DFT results

DFT (r2SCAN) predicts that TcSi (space group P213) has a SC gap of 0.44 meV, a spread in the pairing gap Δ of 26 %, a superconducting London penetration depth of 77 nm, a coherence length of 86 nm, a renormalized Sommerfeld coefficient γ0(1 + λep) of 4.8 mJ/(K² mol of formula units) and a N_↑(EF) + N_↓(EF) of 0.64 per eV per atom.

PBEsol + SOC gives B33 HfNi (space group Cmcm) a SC gap of 0.017 meV, a superconducting London penetration depth of 62 nm, a coherence length of 3400 nm, a renormalized Sommerfeld coefficient γ0(1 + λep) of 3.8 mJ/(K² mol of formula units), a N_↑(EF) + N_↓(EF) of 0.58 per eV per atom and a plasma energy ħω_p of 3.8 eV.

DFT (r2SCAN) predicts that cubic Ca4Ir7Sb6 (space group Im-3m, cubic) has a SC gap of 0.032 meV, a superconducting London penetration depth of 120 nm, a coherence length of 1200 nm, a renormalized Sommerfeld coefficient γ0(1 + λep) of 26 mJ/(K² mol of formula units), a N_↑(EF) + N_↓(EF) of 0.46 per eV per atom and a plasma energy ħω_p of 2.0 eV.

DFT (r2SCAN) predicts that Heusler Cu2ZrAl (space group Fm-3m) has a SC gap of 0.021 meV, a superconducting London penetration depth of 42 nm, a coherence length of 5500 nm, a renormalized Sommerfeld coefficient γ0(1 + λep) of 4.0 mJ/(K² mol of formula units), a N_↑(EF) + N_↓(EF) of 0.31 per eV per atom and a plasma energy ħω_p of 5.5 eV.

DFT (r2SCAN) predicts that orthorhombic Pd7Se4 (space group P2_12_12, orthorhombic) has a SC gap of 0.030 meV, a superconducting London penetration depth of 100 nm, a coherence length of 1400 nm, a renormalized Sommerfeld coefficient γ0(1 + λep) of 16 mJ/(K² mol of formula units), a N_↑(EF) + N_↓(EF) of 0.44 per eV per atom and a plasma energy ħω_p of 2.3 eV.

DFT (r2SCAN) predicts that orthorhombic ZrTiN (space group Pmmn, orthorhombic) has a SC gap of 0.50 meV, a spread in the pairing gap Δ of 73 %, a superconducting London penetration depth of 64 nm, a coherence length of 100 nm, a renormalized Sommerfeld coefficient γ0(1 + λep) of 6.6 mJ/(K² mol of formula units) and a N_↑(EF) + N_↓(EF) of 0.59 per eV per atom.

PBEsol + SOC gives tetragonal ThRhSi3 (space group I4mm, tetragonal) a SC gap of 0.027 meV, a superconducting London penetration depth of 60 nm, a coherence length of 3100 nm, a renormalized Sommerfeld coefficient γ0(1 + λep) of 5.4 mJ/(K² mol of formula units), a N_↑(EF) + N_↓(EF) of 0.33 per eV per atom and a plasma energy ħω_p of 3.9 eV.

PBEsol + SOC predicts that orthorhombic WPt (space group Pmma, orthorhombic) has a SC gap of 0.040 meV, a superconducting London penetration depth of 48 nm, a coherence length of 1600 nm, a renormalized Sommerfeld coefficient γ0(1 + λep) of 4.7 mJ/(K² mol of formula units), a N_↑(EF) + N_↓(EF) of 0.72 per eV per atom and a plasma energy ħω_p of 4.8 eV.

PBEsol + SOC predicts that orthorhombic AuSn (space group Pnma, orthorhombic) has a SC gap of 0.36 meV, a spread in the pairing gap Δ of 28 %, a superconducting London penetration depth of 37 nm, a coherence length of 310 nm, a renormalized Sommerfeld coefficient γ0(1 + λep) of 3.8 mJ/(K² mol of formula units) and a N_↑(EF) + N_↓(EF) of 0.46 per eV per atom.

DFT (r2SCAN) gives MgNb3Ru4 (space group I4/mmm) a SC gap of 0.60 meV, a spread in the pairing gap Δ of 110 %, a superconducting London penetration depth of 74 nm, a coherence length of 86 nm, a renormalized Sommerfeld coefficient γ0(1 + λep) of 13 mJ/(K² mol of formula units) and a N_↑(EF) + N_↓(EF) of 0.41 per eV per atom.